GGA-PBEsol gives B2 CoGa (+1.5% isotropic strain within the (111) plane) a density of states within about 0.2 eV of the Fermi energy of 0.720 states/eV per atom, a ⟨vF⟩ of 2.582 10⁵ m/s, a strain energy per atom of 5.350 meV per atom and a half-trace of the in-plane stress tensor (compression negative) of 5.777 GPa.
r²SCAN predicts that cubic BaMoO3 (+3.6% isotropic strain within the (001) plane) has a density of states within about 0.2 eV of the Fermi energy of 0.433 states/eV per atom, a strain energy per atom of 33.47 meV per atom and a half-trace of the in-plane stress tensor (compression negative) of 10.99 GPa.
r²SCAN predicts that a (100) film of BaZn2Sb2 (about 13 Å thick (on the ordered crystal's own axes), with Hg for the outermost Zn) has a density of states within about 0.2 eV of the Fermi energy of 0.374 states/eV per atom.
r²SCAN predicts that TiNb2GaC3 (No. 160) has a density of states within about 0.2 eV of the Fermi energy of 0.644 states/eV per atom.
SCAN gives Nb3CrC3 (R3m) (+1.5% biaxial strain in the (0001) plane) a density of states within about 0.2 eV of the Fermi energy of 0.339 states/eV per atom.
GGA-PBEsol gives HfZr3Pd2 (P4mm) a density of states within about 0.2 eV of the Fermi energy of 0.681 states/eV per atom, a GH of 54.81 GPa, a Young's modulus (Voigt–Reuss–Hill average) of 145.3 GPa, an elastic stiffness c11 of 217.5 GPa, an elastic stiffness c12 of 99.36 GPa and an elastic stiffness c13 of 113.8 GPa.
GGA-PBEsol predicts that Mn3HgS2Se2 (No. 160) (remark: not the ground state) has a density of states within about 0.2 eV of the Fermi energy of 0.332 states/eV per atom, a degree of spin polarisation around EF of -61.03 % and a maximum local spin moment of 4.348 Bohr magnetons.
r²SCAN gives Mo2AsS2 (No. 11) a density of states within about 0.2 eV of the Fermi energy of 0.321 states/eV per atom.
LDA gives HfNb2 (No. 63) (using the TiNb2 cell parameters) a density of states within about 0.2 eV of the Fermi energy of 1.174 states/eV per atom.
r²SCAN predicts that InAl2 (No. 164) has a density of states within about 0.2 eV of the Fermi energy of 0.406 states/eV per atom and a ⟨vF⟩ of 13.59 10⁵ m/s.
r2SCAN+rVV10 gives the (100) surface of LaRuNiGa2 (P4/nmm) (4.3 Å film) (remark: doubtful) a density of states within about 0.2 eV of the Fermi energy of 0.439 states/eV per atom.
GGA-PBEsol gives the Ir3Co4(11-20) surface (No. 160) (film thickness 3.9 Å) a density of states within about 0.2 eV of the Fermi energy of 1.490 states/eV per atom, a degree of spin polarisation around EF of -34.15 % and a maximum local spin moment of 1.926 Bohr magnetons.